- rhombohedral Mg2GeBi in R3m, rhombohedral: r2SCAN+rVV10 mean interband ε2 from 800 to 2500 nm 13
- tetragonal ScZn2Si (scandium zinc silicide) in P4/mmm, tetragonal: r²SCAN mean interband ε2 from 800 to 2500 nm 19
- HfNbIr2 in P4/mmm: r²SCAN mean interband ε2 from 800 to 2500 nm 22
- Ti4CuC3 in P63/mmc: r²SCAN mean interband ε2 from 800 to 2500 nm 34
- tetragonal MgPd5Si (magnesium palladium silicide) in P4/mmm, tetragonal: r²SCAN mean interband ε2 from 800 to 2500 nm 27
- tetragonal BaRuRhAs2 (barium ruthenium rhodium arsenide) in I-4m2, tetragonal: r²SCAN mean interband ε2 from 800 to 2500 nm 12
- tetragonal YRu2Sb2 (yttrium ruthenium antimonide) in I4/mmm, tetragonal: r²SCAN mean interband ε2 from 800 to 2500 nm 21
- YSc2Au6 in C2/m: r²SCAN mean interband ε2 from 800 to 2500 nm 32
- PtAg8Au2 in Immm: r²SCAN mean interband ε2 from 800 to 2500 nm 34
- hexagonal intermetallic CaGaSn in P63/mmc, hexagonal: r²SCAN mean interband ε2 from 800 to 2500 nm 7.9
- tetragonal La2Ir3PdAs4 (lanthanum iridium palladium arsenide) in P-4m2, tetragonal: r²SCAN mean interband ε2 from 800 to 2500 nm 29
- tetragonal intermetallic ScCuAg in P4/nmm, tetragonal: r²SCAN mean interband ε2 from 800 to 2500 nm 20
- Sc2CoSn6 in Cmmm: r²SCAN mean interband ε2 from 800 to 2500 nm 34
- orthorhombic intermetallic Mg2NbIr2 in Cmmm, orthorhombic: r²SCAN mean interband ε2 from 800 to 2500 nm 25
- LaScSn in I4/mmm: r²SCAN mean interband ε2 from 800 to 2500 nm 18
- tetragonal intermetallic Ba2SrAg3Bi4 in P-4m2, tetragonal: r2SCAN+rVV10 mean interband ε2 from 800 to 2500 nm 8.9